DFT results

Within TPSS, Cl6Cs2LiSc [Fm-3m, No. 225] (remark: doubtful) is found to have a conduction-band effective mass of 2.82 m₀.
Within rev-vdW-DF2, Lu2S3 [R-3m, No. 166] (-1% biaxial strain parallel to (0001)) is found to have a conduction-band effective mass of 0.52 m₀.
Within MS-B86bl, F6NaTa [Fm-3m, No. 225] (remark: doubtful) is found to have a conduction-band effective mass of 9.13 m₀.
Within vdW-DF-cx, MgHg3S4 [P3m1] is found to have a conduction-band effective mass of 0.05 m₀.